formula & symmetry & case & functional & result \\
\hline
IrCo3Ni & Imm2 & (010) biaxial strain, ε = -1% & PBEsol+DMFT & linear specific heat coefficient γ 50.05 mJ/(mol K²) \\
NiPd4In & Cmmm & at 6 GPa & PBEsol+DMFT & linear specific heat coefficient γ 25.704 mJ/(mol K²) \\
TaPtSi & Pnma & - & DFT-PBEsol & wavenumber of the lowest-lying optical phonon at the Brillouin zone centre (negative if imaginary) 59.36 cm-1; directionally averaged linear coefficient of thermal expansion (CTE) at 300 K 7.942 ppm/°C; Grüneisen coefficient at a temperature of 300 K 2.272; isobaric heat capacity Cp at T = 300 K 70.02 J/(mol K); S(298.15 K) 98.37 J/(mol K) \\
ordered Zr0.5Ti2.5O4 & Cmmm & - & PBEsol+DMFT & linear specific heat coefficient γ 6.706 mJ/(mol K²) \\
LaIrRhSb2(100) slab & P4/nmm & thickness t = 4.6 Å & PBEsol+DMFT & linear specific heat coefficient γ 4.850 mJ/(mol K²) \\
MgZr2Rh & P4mm & - & PBEsol+DMFT & linear specific heat coefficient γ 4.200 mJ/(mol K²) \\
Fe2Al3 & I4/mmm & - & PBEsol+DMFT & linear specific heat coefficient γ 17.765 mJ/(mol K²) \\
Dy3CuSiS7 & P63 & - & DFT (r2SCAN) & heat capacity Cv at 50 K 71 J/(mol K); heat capacity Cv at 100 K 156 J/(mol K); heat capacity Cv at 200 K 238 J/(mol K); heat capacity Cv at 298 K 266 J/(mol K); heat capacity Cv at 600 K 290 J/(mol K); heat capacity Cv at 1000 K 296 J/(mol K) \\